Cu$_3$In$_2$ScO$_6$ (space group C2/m) / r2SCAN meta-GGA / average Sc-site bond length (6 nearest neighbors): 2.130 Å